Calculated properties

Compound	Symmetry	System	Functional	Electrons' deformation potential [eV]
rhombohedral ordered MgTe0.5Se0.5	R3m	-	strained cells' levels (r2SCAN, without spin-orbit coupling)	2.4
CsInSb3As	P1	temperature: 600, bands: hse06, carriers: electrons, doping: 19	strained cells' levels (r2SCAN, without spin-orbit coupling)	1.8
orthorhombic ordered K0.5Na0.5AlBiSb3	Pmn2_1	temperature: 600, bands: hse06, carriers: electrons, doping: 19	strained cells' levels (r2SCAN, without spin-orbit coupling)	2.9
β′-MoO3	-	temperature: 900, bands: hse06, carriers: electrons, doping: 19	strained cells' levels (r2SCAN, without spin-orbit coupling)	5.6